At the r2SCAN+rVV10 level, a-Si18.5B16.7Li1.9O63 (remark: a learned potential made the glass; the cells have voids) shows an average B Born effective charge Z* of 2.24 e, an average Li Born effective charge Z* of 1.07 e, an average O Born effective charge Z* of -1.58 e and an average Si Born effective charge Z* of 3.22 e.

According to r2SCAN+rVV10, a-Si26.7Ba7.6Y3.8O51.9N9.9 (remark: a learned potential made the glass) has an average Ba Born effective charge Z* of 2.67 e, an average N Born effective charge Z* of -2.18 e, an average O Born effective charge Z* of -1.86 e, an average Si Born effective charge Z* of 3.14 e and an average Y Born effective charge Z* of 3.58 e.

According to r2SCAN+rVV10, amorphous Al77Ti14Hf9 oxide (remark: a learned potential made the glass) has an average Al Born effective charge Z* of 2.92 e, an average Hf Born effective charge Z* of 4.66 e, an average O Born effective charge Z* of -2.03 e and an average Ti Born effective charge Z* of 4.33 e.

According to r2SCAN+rVV10, amorphous Sn35In26Ga24Si15 oxide (remark: a learned potential made the glass) has an average Ga Born effective charge Z* of 2.99 e, an average In Born effective charge Z* of 3.30 e, an average O Born effective charge Z* of -1.99 e, an average Si Born effective charge Z* of 3.37 e and an average Sn Born effective charge Z* of 4.00 e.

At the r2SCAN+rVV10 level, a-Hf20.8Lu15.8Al5O29.2N29.2 (remark: a learned potential made the glass) shows an average Al Born effective charge Z* of 2.77 e, an average Hf Born effective charge Z* of 4.52 e, an average Lu Born effective charge Z* of 3.63 e, an average N Born effective charge Z* of -3.11 e and an average O Born effective charge Z* of -2.58 e.

At the r2SCAN+rVV10 level, a-SiN0.852 (density 2.782 g/cm³) (remark: a learned potential made the glass) shows an average N Born effective charge Z* of -2.85 e and an average Si Born effective charge Z* of 2.43 e.

According to r2SCAN+rVV10, amorphous germanium-arsenic-selenium (20 at.% Ge, 44 at.% As and 36 at.% Se) (remark: a learned potential made the glass) has an average As Born effective charge Z* of 0.27 e, an average Ge Born effective charge Z* of 2.06 e and an average Se Born effective charge Z* of -1.48 e.

At the r2SCAN+rVV10 level, a-GeSe4 (remark: a learned potential made the glass) shows an average Ge Born effective charge Z* of 2.34 e and an average Se Born effective charge Z* of -0.58 e.

At the r2SCAN+rVV10 level, amorphous Si56B25Al10Li9 oxide (remark: a learned potential made the glass) shows an average Al Born effective charge Z* of 2.64 e, an average B Born effective charge Z* of 2.20 e, an average Li Born effective charge Z* of 1.09 e, an average O Born effective charge Z* of -1.58 e and an average Si Born effective charge Z* of 3.17 e.

At the r2SCAN+rVV10 level, amorphous Al-doped SiO2 (18 cation % Al) (remark: a learned potential made the glass) shows an average Al Born effective charge Z* of 2.66 e, an average O Born effective charge Z* of -1.62 e and an average Si Born effective charge Z* of 3.18 e.

At the r2SCAN+rVV10 level, amorphous Ta27Te73 oxide (remark: a learned potential made the glass) shows an average O Born effective charge Z* of -2.33 e, an average Ta Born effective charge Z* of 6.47 e and an average Te Born effective charge Z* of 4.40 e.

According to r2SCAN+rVV10, amorphous Ti85Pb15 oxide (remark: a learned potential made the glass) has an average O Born effective charge Z* of -2.68 e, an average Pb Born effective charge Z* of 3.44 e and an average Ti Born effective charge Z* of 5.23 e.

At the r2SCAN+rVV10 level, a-Si34.3Al4.2Ba3.3O18N40.1 (remark: a learned potential made the glass) shows an average Al Born effective charge Z* of 2.74 e, an average Ba Born effective charge Z* of 2.77 e, an average N Born effective charge Z* of -2.34 e, an average O Born effective charge Z* of -2.02 e and an average Si Born effective charge Z* of 3.21 e.

At the r2SCAN+rVV10 level, amorphous silicon-selenium (46 at.% Si and 54 at.% Se) (remark: a learned potential made the glass) shows an average Se Born effective charge Z* of -1.28 e and an average Si Born effective charge Z* of 1.51 e.

According to r2SCAN+rVV10, a-ITZO (Sn:In:Zn = 74:15:11) (remark: a learned potential made the glass) has an average In Born effective charge Z* of 3.37 e, an average O Born effective charge Z* of -2.09 e, an average Sn Born effective charge Z* of 4.10 e and an average Zn Born effective charge Z* of 2.29 e.

At the r2SCAN+rVV10 level, a-Si28.8Al13O20.4N37.8 (remark: a learned potential made the glass) shows an average Al Born effective charge Z* of 2.81 e, an average N Born effective charge Z* of -2.34 e, an average O Born effective charge Z* of -2.00 e and an average Si Born effective charge Z* of 3.22 e.

According to r2SCAN+rVV10, a-ITZO (Zn:Sn:In = 38:33:29) (remark: a learned potential made the glass) has an average In Born effective charge Z* of 3.31 e, an average O Born effective charge Z* of -2.10 e, an average Sn Born effective charge Z* of 3.98 e and an average Zn Born effective charge Z* of 2.19 e.

According to r2SCAN+rVV10, a-Si:H (34 at.% H, density 2.218 g/cm³) (remark: a learned potential made the glass) has an average H Born effective charge Z* of -0.68 e and an average Si Born effective charge Z* of 0.35 e.

At the r2SCAN+rVV10 level, amorphous germanium-tellurium-selenium (50 at.% Ge, 12 at.% Te and 38 at.% Se) (remark: a learned potential made the glass) shows an average Ge Born effective charge Z* of 2.13 e, an average Se Born effective charge Z* of -2.23 e and an average Te Born effective charge Z* of -1.83 e.

At the r2SCAN+rVV10 level, a-La18Nb6.8Hf6.1Bi5O64 (remark: a learned potential made the glass) shows an average Bi Born effective charge Z* of 3.75 e, an average Hf Born effective charge Z* of 4.92 e, an average La Born effective charge Z* of 4.26 e, an average Nb Born effective charge Z* of 5.44 e and an average O Born effective charge Z* of -2.53 e.

At the r2SCAN+rVV10 level, a-Zr17.5La10.5Hf7O64.9 (remark: a learned potential made the glass) shows an average Hf Born effective charge Z* of 5.04 e, an average La Born effective charge Z* of 4.29 e, an average O Born effective charge Z* of -2.59 e and an average Zr Born effective charge Z* of 5.03 e.

According to r2SCAN+rVV10, amorphous Ge39S61 (remark: a learned potential made the glass) has an average Ge Born effective charge Z* of 2.44 e and an average S Born effective charge Z* of -1.56 e.

According to r2SCAN+rVV10, amorphous La50Zr40Hf10 oxide (remark: a learned potential made the glass) has an average Hf Born effective charge Z* of 4.76 e, an average La Born effective charge Z* of 4.20 e, an average O Born effective charge Z* of -2.62 e and an average Zr Born effective charge Z* of 5.02 e.

According to r2SCAN+rVV10, a-Hf22.8Y8.3Al6.8O49.7N12.4 (remark: a learned potential made the glass) has an average Al Born effective charge Z* of 2.86 e, an average Hf Born effective charge Z* of 4.69 e, an average N Born effective charge Z* of -2.97 e, an average O Born effective charge Z* of -2.46 e and an average Y Born effective charge Z* of 3.86 e.